DFT results

Task: estimate the HSE06 result for monoclinic Tm2Ba3O6 (space group #12).
Answer: volume of the unit cell 803.4 Å³, number of atoms in the cell 44 and volume per atom 18.26 Å³

Q: What does r²SCAN give for Ag7PSe6 argyrodite?
A: The unit cell volume (Z = 4) is 1271 Å³ and the volume per atom is 22.69 Å³.

Q: What does r²SCAN give for beta-strontium hafnium sulfide?
A: The conventional cell volume is 465.6 Å³ and the number of formula units Z is 4.

Task: estimate the PBEsol result for rock-salt lanthanum monotelluride.
Answer: volume of the unit cell 260.9 Å³ and number of formula units Z 4

Q: What does r²SCAN give for cubic NiBa6Na2 (space group #225)?
A: The conventional cell volume (36 atoms) is 1938 Å³.

Task: estimate the r²SCAN result for cubic ScLuY6O2 (space group #225).
Answer: volume of the conventional unit cell (Z = 4) 940.1 Å³

Task: estimate the r²SCAN result for tetragonal TaGaCd2N4 (space group #121).
Answer: volume of the unit cell (Z = 2) 225.6 Å³

Task: estimate the PET-OMAD-S (machine-learned potential) result for orthorhombic Bi2GeO5 (space group #36).
Answer: unit-cell volume 461.3 Å³ and number of formula units Z 4